formula & space group & functional & result \\
\hline
cubic W6PtAl & Pm-3 & PET-OMat-S (machine-learned potential) & unit cell volume (Z = 1) 127.0 Å³; volume per atom 15.87 Å³ \\
rhombohedral Ta3MoC4 & R-3m & GGA-PBEsol & unit cell volume (hexagonal axes) 257.9 Å³; number of formula units Z 3 \\
orthorhombic RuAl2 & Pnma & DFT-LDA & unit cell volume 162.0 Å³; number of formula units Z 4 \\
monoclinic YWO4 & P2/c & r2SCAN+U & unit cell volume (Z = 2) 146.4 Å³ \\
rhombohedral Cs4CdAsP & R3m & PET-OMat-S+D3(BJ) (machine-learned potential) & unit cell volume (hexagonal axes, Z = 3) 962.2 Å³ \\
cubic CoPdSi & F-43m & r²SCAN & unit cell volume (12 atoms) 162.3 Å³; volume per atom 13.53 Å³ \\
tetragonal Rb5NaSOTe & P4mm & SevenNet-l3i5 (machine-learned potential) & unit cell volume 391.4 Å³; number of formula units Z 1; volume per atom 43.48 Å³ \\
trigonal KIrSe2 & P-3m1 & MACE-MPA-0 (machine-learned potential) & unit cell volume (4 atoms) 95.63 Å³; volume per atom 23.91 Å³ \\